DFT results

Task: estimate the BEEF-vdW result for Hf$_{2}$MnNi$_{2}$ [Immm, #71].
Answer: volume of the unit cell (Z = 2) 158.1 Å³

Task: estimate the CHGNet 0.3.0 (machine-learned potential) result for WZ GaAs.
Answer: volume of the unit cell (4 atoms) 95.79 Å³

Q: What does AM05 give for In$_{4}$Se$_{3}$ [Pnnm, #58]?
A: The volume of the unit cell is 769.2 Å³ and the number of formula units Z is 4.

Task: estimate the DFT-PBEsol result for Sn$_{2}$GeTe$_{3}$ [P-3m1, #164].
Answer: volume of the unit cell (6 atoms) 174.2 Å³

Q: What does r²SCAN+rVV10 give for C$_{14}$H$_{14}$AgClN$_{4}$O$_{6}$ [C2/c, #15]?
A: The volume of the unit cell is 1510 Å³, the number of formula units Z is 4 and the volume per atom is 9.440 Å³.

Q: What does vdW-DF-C09 give for Sn$_{3}$CdS$_{4}$ [C2/m, #12]?
A: The volume of the unit cell is 751.3 Å³ and the number of formula units Z is 4.

Task: estimate the DFT-HSE06 result for WGaS$_{4}$ [C2/m, #12].
Answer: volume of the unit cell 463.8 Å³ and number of atoms in the cell 24

Q: What does optB88-vdW give for TiAuNiAl [F-43m, #216]?
A: The volume of the unit cell is 237.6 Å³ and the number of formula units Z is 4.

Task: estimate the r²SCAN+rVV10 result for LaMg$_{2}$MnGaP$_{4}$ [P2$_{1}$/c, #14].
Answer: volume of the unit cell (36 atoms) 812.9 Å³ and volume per atom 22.58 Å³

Q: What does DFT-PBEsol give for Sc4P3S [Cmmm]?
A: The volume of the unit cell (Z = 2) is 285.5 Å³.

Q: What does DFT-PBEsol give for SrAuBi [P-6m2, #187]?
A: The volume of the unit cell (Z = 1) is 89.06 Å³.

Task: estimate the DFT-PBEsol result for Mg$_{3}$La [Pm-3m, #221].
Answer: volume of the unit cell 108.8 Å³ and number of atoms in the cell 4

Q: What does DFT-PBEsol give for AgGe$_{2}$P$_{3}$ [Cc, #9]?
A: The volume of the unit cell is 497.8 Å³, the number of formula units Z is 4 and the volume per atom is 20.74 Å³.

Task: estimate the OFR2 result for Sc$_{5}$In$_{3}$N$_{8}$ [Pmmm, #47].
Answer: volume of the unit cell 189.1 Å³ and number of formula units Z 1

Task: estimate the DFT-r2SCAN result for Ti$_{3}$GeO$_{8}$ [P2/m, #10].
Answer: volume of the unit cell (12 atoms) 121.8 Å³

Q: What does DFT-PBEsol give for CaPdInGe [R3m, #160]?
A: The volume of the unit cell (hexagonal axes) is 272.5 Å³ and the number of formula units Z is 3.

Q: What does r²SCAN+rVV10 give for Ti$_{3}$Cu$_{3}$Sb$_{4}$ [P-3m1, #164]?
A: The volume of the unit cell (80 atoms) is 1559 Å³.

Task: estimate the MS1 result for Mo$_{4}$AlSn [I422, #97].
Answer: volume of the unit cell (Z = 2) 201.0 Å³

Task: estimate the r²SCAN0 result for beta-AgI [P63mc].
Answer: volume of the unit cell 143.2 Å³ and number of formula units Z 2

Task: estimate the DFT-PBE result for RbAlF4 [P6222].
Answer: volume of the unit cell 459.4 Å³ and number of atoms in the cell 18

Task: estimate the rev-vdW-DF2 result for CoSb$_{3}$Se$_{3}$S$_{5}$ [Cm, #8] (remark: doubtful: the cells may differ in a second way, such as a distortion that only some of them made, so their differences needn't come from the stated change).
Answer: volume of the unit cell 543.7 Å³ and number of formula units Z 2

Task: estimate the DFT-HSE06 result for Ga$_{5}$N$_{2}$P$_{3}$ [Imm2, #44].
Answer: volume of the unit cell 326.1 Å³ and number of formula units Z 2

Task: estimate the MACE-MPA-0 (machine-learned potential) result for Na2Li2OSe [R3m].
Answer: volume of the unit cell (hexagonal axes) 313.6 Å³, number of formula units Z 3 and volume per atom 17.42 Å³

Q: What does DFT-r2SCAN give for Nb$_{4}$VN$_{6}$ [P6$_{3}$22, #182]?
A: The volume of the unit cell (22 atoms) is 237.4 Å³ and the volume per atom is 10.79 Å³.